Computed values

## gallium aluminum arsenide Ga4Al3As7 [R3]
GFN1-xTB (tight binding) results
unit cell volume (hexagonal axes): 964.8 Å³
number of atoms in the cell: 42

## C16H12Te2 [P21/c]
rVV10 results
remark: doubtful: the cell isn't fully relaxed
unit cell volume (120 atoms): 1425 Å³
volume per atom: 11.87 Å³

## gold iridium oxide Au2IrO3 [C2/m]
r2SCAN results
unit cell volume (24 atoms): 330.0 Å³

## A15 BiNb3
r2SCAN results
unit cell volume: 153.5 Å³
number of formula units Z: 2

## SiTe [R3m]
r2SCAN+D4 results
unit cell volume (hexagonal axes, 6 atoms): 155.8 Å³

## SnTi2Sr2BaO9 [P3m1]
r2SCAN results
unit cell volume (Z = 1): 190.8 Å³

## thallium iodide TlI3 [I4/mmm]
PBE+D3(BJ) results
unit cell volume: 310.2 Å³
number of formula units Z: 2

## Sc3Zr4Tc16Al intermetallic [P3m1]
PBEsol results
unit cell volume: 392.6 Å³
number of formula units Z: 1

## Cu8GaSi2 [Immm]
MACE-MPA-0 (machine-learned potential) results
unit cell volume: 280.5 Å³
number of atoms in the cell: 22

## AlGa5SbAs5 [P2]
PBE results
unit cell volume (12 atoms): 296.3 Å³

## lithium gallium selenide LiGaSe2 [P3m1]
rev-vdW-DF2 results
unit cell volume (Z = 1): 94.99 Å³

## CoLa2Ba2Te2O12 [R-3]
PBEsol results
unit cell volume (hexagonal axes, Z = 3): 769.2 Å³
volume per atom: 13.50 Å³